Computed values

At the r²SCAN level, intermetallic SrPtSn₂ [Immm, orthorhombic] shows an interband ε2 (3 eV) of 12 and an interband ε2 (5 eV) of 6.7.

At the r2SCAN with HSE06 band edges level, the Ni_As defect in SrAs₂O₆ [P3̄1m, trigonal] shows a transition level above valence band (0/-1) of 2.00 eV, a transition level below conduction band (0/-1) of 3.59 eV, a transition level above valence band (-1/-2) of 4.42 eV, a transition level below conduction band (-1/-2) of 1.17 eV and a transition level above valence band (-2/-3) of 5.17 eV.

According to r2SCAN+SOC, free holes in Ca₃Ge₂As₄ [P2₁/c, monoclinic] (remark: The undoped crystal's own electrons and holes change the coefficient by 10 μV/K or more up to 10¹⁸ per cm³ at 900 K, and the second set's often at heavier doping and lower temperature too. Those values hang on the gap, and on giving electrons and holes the same relaxation time. r2SCAN usually makes a gap too narrow. In the DFT code and without spin-orbit coupling, HSE06 gives these bands a gap of 1.22 eV) has a Seebeck coefficient at 900 K (doping 1e+18 per cm³) of 359 μV/K, a Seebeck coefficient at 900 K (doping 1e+19 per cm³) of 386 μV/K, a Seebeck coefficient at 900 K (doping 1e+20 per cm³) of 206 μV/K and a Seebeck coefficient at 900 K (doping 1e+21 per cm³) of 89 μV/K.

At the r²SCAN level, the interface between Zn and ZnO (0001) shows an interface energy of 0.69 J/m².

At the r2SCAN+rVV10 with HSE06 band edges level, the Br_Te defect in InSiTe [R3̄m, rhombohedral] (remark: further charges may be stable) shows a transition level above valence band (+1/-1) of 0.79 eV and a transition level below conduction band (+1/-1) of 0.11 eV.

At the r2SCAN+rVV10 level, the 1L-GeSe/W (100) interface (remark: the sheet didn't stay whole) shows a unrelaxed work of separation of 5.56 J/m², a work function of the contact of 4.20 eV and a change of vacuum level on adding the sheet of 0.291 eV.

At the r2SCAN+U level, Cu3TiO4 [C2/m] shows a spontaneous polarisation of 0.0 μC/cm².

At the r2SCAN+SOC level, calcium magnesium germanide (CaMgGe) [Pnma, orthorhombic] (remark: The undoped crystal's own electrons and holes change the coefficient by 10 μV/K or more up to 10¹⁸ per cm³ at 300 K, up to 10¹⁹ at 600 K and up to 10²⁰ at 900 K, and the second set's often at heavier doping and lower temperature too. Those values, of which some even have their sign reversed, hang on the gap, and on giving electrons and holes the same relaxation time. r2SCAN usually makes a gap too narrow. HSE06 gives these bands a gap of 0.27 eV) shows a undoped conductivity over relaxation time (a, 300 K) of 0.094 ×10¹⁸ per Ω m s, a undoped conductivity over relaxation time (a, 600 K) of 1.1 ×10¹⁸ per Ω m s, a undoped conductivity over relaxation time (a, 900 K) of 3.0 ×10¹⁸ per Ω m s, a undoped conductivity over relaxation time (b, 600 K) of 0.83 ×10¹⁸ per Ω m s and a undoped conductivity over relaxation time (b, 900 K) of 3.3 ×10¹⁸ per Ω m s.